Task: estimate the r²SCAN+rVV10 result for Br6 Cs2 Sn1 in P3̄m1.
Answer: net magnetic moment 0.0 μB per atom